Computed values

| Formula | Space group | Theory | Result |
|---|---|---|---|
| monoclinic Ti2NbC2(11-1) | C2/c | r2SCAN meta-GGA | work function 3.4 eV |
| cubic Mn2IrAl | F-43m | r2SCAN meta-GGA | volume 14 Å³ per atom |
| tetragonal HgCdAt4 | P-4m2 | r2SCAN+rVV10 | formation energy -0.3 eV per atom |
| β-(Al0.75In0.25)2O3/β-(In0.125Ga0.875)2O3 on β-Al0.25In0.25Ga1.5O3(010) | - | a dielectric-dependent hybrid with spin–orbit coupling | electron barrier from the first layer into the second -1.050 eV; calculated first layer's gap 6.008 eV; calculated second layer's gap 4.789 eV |
| Na3P3O6N3H3·H2O | C2 | r2SCAN meta-GGA | elastic constant (C44) 22.2 GPa; elastic constant (C55) 18.9 GPa; elastic constant (C66) 18.8 GPa; elastic constant (C15) -3.1 GPa; elastic constant (C25) 3.6 GPa; elastic constant (C35) 4.7 GPa |
| triclinic C12H12N4O3 | P-1 | r2SCAN+rVV10 | electron effective mass 2.20 electron masses |
| trigonal Sn3Te2Se | P-3m1 | r2SCAN+rVV10 | shear modulus 32.2 GPa; Young's modulus 79.4 GPa; Poisson ratio 0.23; density 6.39 g/cm³; hydrostatic bulk modulus 49.7 GPa; universal anisotropy index 2.2 |
| orthorhombic Ca3Br5Cl | Cmmm | r2SCAN+rVV10 | electron mass (along c) 0.55 m_e; electron mass (along a) 0.96 m_e; electron mass (along b) 1.5 m_e |